Computed values

We ran DFT (r2SCAN) on Pd2CaBaAs2 (P-3m1) and found that its unsigned quadrupole coupling constant (QCC) of Ca is 0.453 MHz, its highest ν_NQR(Ca) is 0.097 MHz, its EFG V_zz (As) is -9.43 ×10²¹ V/m², its η of the EFG at As is 0.00, its unsigned quadrupole coupling constant (QCC) of As is 70.9 MHz and its highest ν_NQR(As) is 35.4 MHz.